Calculated properties

## BaPdGaSn (space group R3m)
r²SCAN results
average Bader volume of Ba: 30.3 Å^3
average Bader volume of Pd: 24.4 Å^3
average Bader volume of Ga: 21.5 Å^3
average Bader volume of Sn: 31.5 Å^3

## alpha-CdP2, Si at the P position, 4a position (0.12, 0.44, 0.35), optimal growth conditions for forming this defect
r2SCAN with HSE06 band edges results
midgap formation energy: 1.17 eV

## TaP(101)/Au(111) stack
r2SCAN+rVV10 results
work per unit area to separate the interface into two free surfaces: 2.51 J m⁻²
smallest cross-interface atomic separation: 2.35 Å
ΔΦ (TaP relative to Au): -0.615 eV

## BaZrMoN4 (space group P21/m)
r²SCAN results
bulk/shear modulus ratio: 3.58
longitudinal sound velocity vL: 4.39 km/s
shear sound velocity: 1.98 km/s
mean sound velocity vm: 2.23 km/s
θD: 259 K
minimum lattice thermal conductivity κ_min: 0.71 W/m·K

## Chevrel phase MgMo6S8
r²SCAN results
G: 20.2 GPa
Young's modulus E: 55.4 GPa
Poisson's ratio: 0.37
mass density: 5.20 g/cc
bulk modulus −V(∂P/∂V): 68.1 GPa
universal elastic anisotropy index: 7.1

## AlInN2 (space group P-4m2)
RPA@r2SCAN results
ΔH_mix relative to AlN (F-43m) and InN (F-43m): 59.71 meV atom⁻¹

## Sr2CoNpO6 (space group P21/c)
r2SCAN+U results
Co atomic magnetic moment μ(Co): 2.57 μB
Np atomic magnetic moment μ(Np): 1.18 μB

## Ca2Pt4GeSi3 (space group P-4m2)
r²SCAN results
G: 29.8 GPa
Young's modulus E: 83.3 GPa
Poisson's ratio: 0.40
mass density: 9.54 g/cc
bulk modulus −V(∂P/∂V): 133 GPa
universal elastic anisotropy index: 5.5

## BaCaTiO4 (space group P21/m)
r²SCAN results
atomic volume: 17 Å³/atom

## Li2CdZnP2 (space group R3m)
r2SCAN shifted to the HSE06 gap results
theoretical optical absorption onset relative to Eg: 0.06 eV
direct absorption onset at α = 10 μm⁻¹: 2.77 eV
direct optical absorption coefficient α at λ = 589 nm: 3.1 per μm
ideal solar cell efficiency for a 0.5 μm thick absorber with direct absorption only: 24.4 %

## CaNiP2O7 (space group P-1)
r2SCAN+U results
highest spin moment in any atom-centred sphere: 1.75 μB

## ScTaO4 (space group I41/a)
r2SCAN+D3(BJ)-ATM results
directionally averaged hole effective mass (harmonic mean): 1.742 mₑ

## NdOs4As12 (space group Im-3), 189Os Mössbauer spectrum
r²SCAN results
Os isomer shift relative to a ¹⁸⁹Ir source: 0.44 mm/s

## K2LiPaO4 (space group P2/m)
r²SCAN results
oxygen 2p occupation number per atom: 4.8
centroid of the occupied O 2p PDOS (E_VBM = 0): -1.82 eV

## IrSiTe (space group P21/c), at 600 kelvin
r²SCAN results
frequency below which phonons contribute 50% of κL: 69 1/cm
frequency below which phonons contribute 90% of κL: 115 1/cm

## BaGdO2F (space group Imma)
r2SCAN+U, at the ground state's structure results
estimated energy of the trivalent cerium 5d state below the bottom of the conduction band: 0.08 eV